Computed values

Calculations on InAl3As3P (P3m1) with PET-OMat-S (machine-learned potential) yield a formation energy of -0.4 eV/atom. With r2SCAN with HSE06 band edges, we obtain for N on O's site in SrSnSi3O9 (P-6c2) (site 6k at 0.42 0.29 0.25) (remark: further charges may be stable) a transition level above valence band (0/-1) of 2.78 eV and a transition level below conduction band (0/-1) of 2.95 eV. With r2SCAN with HSE06 band edges, we obtain for alumina with a largely disordered IrPb metal gate (remark: a learned potential made the glass; doubtful) a hole barrier of 4.137 eV. With DFT (r2SCAN), we obtain for Sr2Au8Bi (C2/m) a states at the Fermi level per eV per atom of its element (Sr 4d) of 0.35, a states at the Fermi level per eV per atom of its element (Au 5d) of 0.066, a states at the Fermi level per eV per atom of its element (Bi 6s) of 0.031 and a states at the Fermi level per eV per atom of its element (Bi 6p) of 0.67. Calculations on hole carriers in elpasolite (dipotassium sodium aluminum hexafluoride) with r2SCAN+SOC (remark: The holes are so heavy that they may hop rather than move in bands, which the calculation assumes) yield a Seebeck coefficient at 600 K (doping 1e+18 per cm³) of 876 μV/K, a Seebeck coefficient at 600 K (doping 1e+19 per cm³) of 678 μV/K, a Seebeck coefficient at 600 K (doping 1e+20 per cm³) of 480 μV/K and a Seebeck coefficient at 600 K (doping 1e+21 per cm³) of 281 μV/K. Calculations on YVO4 (I41/amd) (-1.5% biaxial strain in the (001) plane) with DFT (r2SCAN) yield a lattice constant a of 7.022 Å, a lattice constant c of 6.340 Å, a density of 4.331 g/cm³, a mean distance to the nearest neighbour of 1.796 Å, a shortest distance from Y to its first shell of neighbours of 2.262 Å and a longest distance from Y to its first shell of neighbours of 2.448 Å. Experiment gives unstrained YVO4 (H0_3 type, I41/amd) a = 7.14 Å. Experiment gives unstrained YVO4 (zircon, I41/amd) a density of 4.23 g/cm³ (single crystal). With DFT (r2SCAN), we obtain for a neutral missing Ti atom in TiCu4 (Pnma) (Ti-rich regime) a unrelaxed formation energy of 2.41 eV and a change of net moment of 0.0 μB. With r2SCAN+rVV10 and r2SCAN, we obtain for ordered In0.875Ga0.125P (F-43m) a largest longitudinal e of 0.02 C/m², a largest longitudinal d of 0.2 pC/N, a largest shear d of 0.3 pC/N, a size of hydrostatic d of 0.0 pC/N, a largest longitudinal g of 1.7 mV m/N and a largest thickness coupling k2 of 0.0 %. With r2SCAN+rVV10, we obtain for barium hexafluorotitanate (01-12) (R-3m) with a gallium antimonide (110) (F-43m) overlayer a work of separation of 0.181 J/m², a shortest distance across of 2.04 Å and an interface dipole of 0.397 eV. With r2SCAN+rVV10, we obtain for Cs5Ga3Se7 (C2/m) a theoretical band gap of 2.6 eV. Calculations on ordered TiGe0.25Si1.75 (I212121) (300 K) with DFT (r2SCAN) yield a median free path (heat carriers) of 100 nm, a median speed (heat carriers) of 4.4 km/s and a median lifetime (heat carriers) of 16 ps. Calculations on LiScPaSe4 (Imma) with r2SCAN+rVV10 shifted to the HSE06 gap yield a refractive index at 589 nm (along a) of 2.52, a refractive index at 589 nm (along b) of 2.66 and a refractive index at 589 nm (along c) of 2.67. Calculations on NaCuC2 (P4/mmm) (+1% uniaxial strain along [100], other dimensions held) with DFT (PBEsol) (remark: doubtful) yield a mean electronic relative permittivity of 4.839 and a long-wavelength refractive index (mean over directions) of 2.200. With DFT (r2SCAN), we obtain for MgRu2Ga2 (P4/mbm) a permittivity at 633 nm (ε1) of -2.7 and a permittivity at 633 nm (ε2) of 15. With r2SCAN with HSE06 band edges, we obtain for Mg incorporated on the La sublattice in orthorhombic lanthanum gallium oxide (at the allowed chemical potentials that minimize its formation energy) a formation energy with Fermi level at valence band top (charge +1) of 2.23 eV and a formation energy with Fermi level at valence band top (charge -1) of 3.96 eV. Calculations on C21H14O2S (P21) with r2SCAN+rVV10 yield a nearest neighbours (C–H) of 1.08 Å, a nearest neighbours (C–O) of 1.22 Å, a nearest neighbours (C–C) of 1.37 Å and a nearest neighbours (C–S) of 1.75 Å.